Computed values

Compound & Space group & Theory & Result \\
\hline
a-SiO$_2$-Al$_2$O$_3$ (molar ratio 94.7:5.3) & - & a learned potential & density 2.205 g/cc; atomic density (N) 66.198 atoms/nm³; average cation coordination 3.997 \\
CaMn3V4O12 & C2/m & r2SCAN+U & density 4.91 g/cc; energy relative to competing phases 25 meV/atom; electronic density of states at the Fermi level N(E$_F$) 0.05 per eV per atom \\
ZrPtGe2 & P4/nmm & r2SCAN & density 10.30 g/cc; energy relative to competing phases 188 meV/atom; cohesive energy 5.44 eV/atom; electronic density of states at the Fermi level N(E$_F$) 0.47 per eV per atom \\
FeMn$_{2}$YSr$_{2}$O$_{9}$ & P$\bar{3}$c1 & r2SCAN+U & density 5.70 g/cc; energy relative to competing phases 16 meV/atom \\
AgIn$_4$ & I4/m & r2SCAN & density 7.90 g/cc \\
CaRu2Si & Pmma & r2SCAN & density 6.06 g/cc; cohesive energy 4.99 eV/atom; electronic density of states at the Fermi level N(E$_F$) 0.785 per eV per atom \\
a-SiO$_2$-Y$_2$O$_3$-Ta$_2$O$_5$-TiO$_2$ (molar ratio 72.6:14.3:4.8:8.3) & - & a learned potential & density 3.424 g/cc; atomic density (N) 69.177 atoms/nm³; average cation coordination 4.750 \\
Nb$_5$S$_8$ & C2/m & r2SCAN+rVV10 & density 5.05 g/cc \\